orthorhombic BaMoOF4 (space group Pbcm)
functional: r2SCAN+U and HSE06
highest infrared-active longitudinal optical mode frequency: 701 cm⁻¹